Simulation summary

We ran HSE on ZnInAlF6 [Imma, No. 74] and found that its calculated minimum direct band gap is 5.10 eV and its calculated band gap in the presence of spin-orbit coupling is 4.98 eV.
We ran HSE on the (130) surface of BaCaMnTe3 [Cmcm] (ending in Mn over Ba, from the bulk band edges) and found that its surface electron affinity is 2.63 eV.
We ran r2SCAN+U+rVV10 on SrCa2MnCl8 [P2/m, No. 10] and found that its VB effective density of states at 300 K is 4.2e+20 cm⁻³, its ΔE to next VB (same spin) is 0.03 eV and its energy separation between the spin-up and spin-down valence-band maxima is 0.63 eV.
We ran r²SCAN on MgCuAg [P4/nmm, No. 129] and found that its ε′(633 nm) is -14 and its imaginary relative permittivity (2nk) at 633 nm is 4.0.
We ran r2SCAN+rVV10 on C7H8CdN4O5S [P21, No. 4] and found that its formation energy is -0.45 eV per atom.
When In3Te4 [C2/m, No. 12] is calculated with r2SCAN+rVV10, the 5s orbital population per In atom (occupied states) is 1.2, the occupied In 5s band center relative to the Fermi level is -5.53 eV, the 5p orbital population per In atom (occupied states) is 1.7, the 5s orbital population per Te atom (occupied states) is 1.7, the occupied Te 5s band center relative to the Fermi level is -11.21 eV and the 5p orbital population per Te atom (occupied states) is 4.3.
We ran r²SCAN on La2MnFe2 [C2/m, No. 12] and found that its Mn quadrupolar coupling magnitude is 71.2 MHz, its highest ν_NQR(Mn) is 20.1 MHz, its Vzz(Fe) is 4.50 ×10²¹ V/m² and its Fe-site field-gradient asymmetry parameter is 0.13.
We ran r²SCAN on La2CSe [R-3m, No. 166] and found that its interband contribution to ε2 at 0.5 eV is 7.9, its interband contribution to ε2 at 0.75 eV is 7.9, its interband contribution to ε2 at 1 eV is 7.5, its interband contribution to ε2 at 1.25 eV is 7.2, its interband contribution to ε2 at 1.5 eV is 7.2 and its interband contribution to ε2 at 2 eV is 6.0.
When TbDyCl3 [C2/m, No. 12] is calculated with r2SCAN+rVV10 (remark: 4f levels left out), the E_above_hull is 0.0 meV per atom and the density ρ is 5.59 g/cm³.
When C2H7N3Se2 [P-1, No. 2] is calculated with r²SCAN, the CBM effective mass is 1.46 mₑ.
When Ra2LaBiO6 [R-3, No. 148] is calculated with r2SCAN shifted to the HSE06 gap, the photon energy at which the direct absorption coefficient reaches 1 μm⁻¹ is 4.06 eV, the calculated onset–gap separation (E_onset − E_gap) is 0.45 eV, the photon energy at which the direct absorption coefficient reaches 10 μm⁻¹ is 4.32 eV, the absorption coefficient at 589 nm from direct transitions is 0.00 per μm and the ideal solar cell efficiency η (thickness L = 0.5 μm, direct absorption) is 0.1 %.
Experiment gives Al2Te3 (phase not stated) a density of 4.5 g/cm³ (300 K). We ran r2SCAN+rVV10 on beta-aluminum telluride and found that its shear modulus is 10.8 GPa, its elastic modulus (E) is 27.0 GPa, its Poisson's ratio ν is 0.25, its density ρ is 4.36 g/cm³, its modulus of hydrostatic compression is 17.0 GPa and its AU is 1.9.
When Sr3BiO [Pm-3m, No. 221] is calculated with LDA, the formation energy is -1.69 eV per atom.
When the (1 1 0) surface of Sc4AuGa3 [P4/mmm, No. 123] is calculated with r2SCAN+rVV10, the γ_surf is 1.43 J m-2.
When V_In in bixbyite indium(III) oxide [Ia-3, No. 206] (crystallographic site 24d, x/a = 0.28, y/b = 0, z/c = 0.25) is calculated with r2SCAN with HSE06 band edges (remark: further charges may be stable), the charge-state transition level (3+/2+) referenced to the VBM is 0.06 eV, the charge-state transition level (3+/2+) under the CBM is 2.54 eV, the charge-state transition level (2+/+) referenced to the VBM is 0.99 eV, the charge-state transition level (2+/+) under the CBM is 1.61 eV, the charge-state transition level (+/0) referenced to the VBM is 1.22 eV and the charge-state transition level (+/0) under the CBM is 1.38 eV.
When LaNiAuSn2 [P4/nmm, No. 129] is calculated with r²SCAN, the unscreened plasma frequency is 4.67 eV, the RMS Fermi velocity is 7.05 ×10⁵ m/s, the ρ·λ is 16.6 ×10⁻¹⁶ Ω m², the minimum plasma frequency is 3.85 eV, the maximum plasma frequency is 5.03 eV and the ρ0λ along the best axis is 14.1 ×10⁻¹⁶ Ω m².
When SrMg3SnN4 [Cm, No. 8] is calculated with DD-r2SCANH, the calculated band-gap energy is 2.52 eV.
We ran r2SCAN+U on K2SrNi(NO2)6 [Fm-3, No. 202] and found that its CBM effective mass is 7.60 mₑ.
We ran HSE on EuMoO4Cl [P-1, No. 2] and found that its calculated minimum direct band gap is 2.11 eV.
We ran r²SCAN on Sr2Pt4GeSb3 [P-4m2, No. 115] and found that its 450 nm reflectance is 40 %, its 550 nm reflectance is 50 %, its 633 nm reflectance is 53 % and its 650 nm reflectance is 53 %.
We ran HSE06 + spin-orbit coupling on Be2Si2As3P [C2] and found that its undoped conductivity σ divided by scattering time τ at 900 K is 0.00056 ×10¹⁸ per Ω m s.
We ran r²SCAN on SrCa2F6 [I4/mmm, No. 139] (T/K = 300) and found that its phonon thermal conductivity along the a axis is 6.4 W/(m K), its phonon thermal conductivity along b is 6.4 W/(m K) and its LTC along the c-axis is 4.2 W/(m K).
When BaGe2O5 (barium digermanate) [Cmce, No. 64] (T/K = 600) is calculated with r²SCAN, the median group speed of heat-carrying modes in the direction of poorest heat conduction is 2.1 km/s and the median heat-carrier lifetime in the least thermally conductive direction is 7.9 ps.
When La3NiAl3Ge2 [P-62m] is calculated with r²SCAN, the mean net atomic charge of La from Bader analysis is 1.34 e, the mean net atomic charge of Ni from Bader analysis is -1.48 e, the mean net atomic charge of Al from Bader analysis is 0.25 e and the mean net atomic charge of Ge from Bader analysis is -1.65 e.